| compound | symmetry | case | theory | remark | mean electron effective mass [electron masses] | measured |
|---|---|---|---|---|---|---|
| monoclinic ordered K0.5Na1.5CuP | Pm, No. 6 | - | DFT-r2SCAN | - | 0.29 | - |
| baddeleyite-type titanium(IV) oxide | P2_1/c, No. 14 | +2% uniaxial strain along [010] | DFT-HSE06 | - | 1.67 | unstrained TiO2 (anatase, I41/amd): electron mass = 1 m_e (smallest effective mass, slightly oxygen-deficient) |
| AuInGeSe2S2 | C2 | +0.8% uniaxial strain along [100] | GLLB-SC | - | 0.16 | - |
| tetragonal YGaO3 | P4mm, No. 99 | on the lattice of BiGaO3 | r²SCAN+D3(BJ) | - | 0.33 | - |
| orthorhombic Ca2AgUS5 | Cmc2_1, No. 36 | - | DFT-r2SCAN | - | 14.00 | - |
| triclinic copper(II) orthoarsenate (Cu3(AsO4)2) | P-1, No. 2 | - | DFT-r2SCAN | - | 3.60 | - |
| monoclinic LiMnNpS4 | C2/c, No. 15 | - | DFT-r2SCAN | - | 0.79 | - |
| rhombohedral Cs4SrCl6 | R-3c, No. 167 | - | r²SCAN+rVV10 | - | 0.46 | - |
| orthorhombic Cu2ZnI4 | Fmm2, No. 42 | - | DFT-PBEsol | doubtful: it relaxed to a cell whose proportions differ from the given one's by over 8% | 0.21 | - |
| K2Mg2Nb4O13 | C2/m | - | DFT-r2SCAN | - | 2.60 | - |
| rhombohedral BaGa2P2O7 | R32, No. 155 | - | LAK | doubtful: the cell's symmetry or starting geometry may have kept it from a lower structure | 8.38 | - |
| triclinic RbHSO3 | P-1, No. 2 | - | DFT-r2SCAN | - | 1.41 | - |
| Pb(PF6)2 | P-4m2 | - | r²SCAN+rVV10 | - | 1.40 | - |
| monoclinic Rb2NaRhI4Br2 | C2/m, No. 12 | - | r²SCAN+D3(BJ) | doubtful | 0.90 | - |
| monoclinic ordered FrLiHgTe0.5Se1.5 | C2, No. 5 | - | r²SCAN+D3(BJ) | - | 0.15 | - |
| orthorhombic La2WO6 | P2_12_12_1, No. 19 | - | DFT-r2SCAN | - | 9.30 | - |